lead silicide (PbSi<sub>3</sub>) (space group P3m1) by GGA-PBE => cell volume (4 atoms) 99.95 Å³
MgV<sub>2</sub>Ga<sub>4</sub> intermetallic (space group I4/mmm) by r²SCAN => cell volume 222.0 Å³, number of formula units Z 2
sodium aluminum tin oxide (NaAlSn<sub>2</sub>O<sub>6</sub>) (space group R3) by r²SCAN => cell volume (hexagonal axes, 30 atoms) 334.8 Å³
SrInAlTe4 (space group P4/nbm) by PET-MAD-S 1.6 (machine-learned potential) => cell volume 496.8 Å³, number of formula units Z 2